Computed values

| formula | space group | method | net moment [μB per atom] |
|---|---|---|---|
| CoMn2V4Si | No. 166 | DFT (r2SCAN) | 0.10 |